{"formula": "SrCaZr2O6", "sg": "I-42m", "xc": "MACE-MPA-0 (machine-learned potential)", "unit cell volume [Å³]": 280.4, "number of formula units Z": 2, "volume per atom [Å³]": 14.02}
{"formula": "Pd2Ni", "sg": "I4/mmm", "xc": "r2SCAN", "unit cell volume [Å³]": 81.74, "number of formula units Z": 2}
{"formula": "wurtzite boron nitride", "xc": "LAK", "unit cell volume [Å³]": 23.90, "number of formula units Z": 2}
{"formula": "CaCdZn", "sg": "Ima2", "xc": "PET-OMAD-S (machine-learned potential)", "unit cell volume (Z = 4) [Å³]": 272.4, "volume per atom [Å³]": 22.70}